Simulation summary

Formula	Symmetry	System	Method	Remark	net magnetization [μ_B/atom]
rhombohedral Ir3Ca2O8	R-3m, no. 166	-	DFT-r2SCAN	-	0.08
Mn2P3O10	P-1	-	r2SCAN+U	-	0.60
trigonal SbSI	P-3m1, no. 164	-	r2SCAN+D4	-	0.00
trigonal Nd2O2S	P-3m1, no. 164	-	r2SCAN+rVV10	4f moments left out	0.00
orthorhombic U2FeRbS4	Cmcm, no. 63	-	DFT-r2SCAN	-	0.38
trigonal Ni3Co4Ag	P3m1, no. 156	biaxially strained by -2.25% in the (0001) plane	optB88-vdW	-	0.99
Ni5Co2Pt4	Cm	-	DFT-PBEsol	-	0.76
PdCu	R-3m	-	DFT-r2SCAN	-	0.00
tetragonal Ir5VSc2B2	P4/mbm, no. 127	-	DFT-r2SCAN	-	0.00
Hf2VPd9	P4/mmm	-	DFT-r2SCAN	-	0.15
Ta9O21(PO4)	I-4	-	DFT-r2SCAN	-	0.00
rhombohedral SnRh4Y3	R-3m, no. 166	-	DFT-r2SCAN	-	0.06
trigonal MgPb2Cl6	P-3, no. 147	-	r2SCAN+rVV10	-	0.00
orthorhombic GaIrMn	Pnma, no. 62	-	DFT-r2SCAN	-	0.00
Zn3Al2S6	R3	-	DFT-HSE06	-	0.00
Cs2LiCoO4	Fddd	-	r2SCAN+U	-	0.00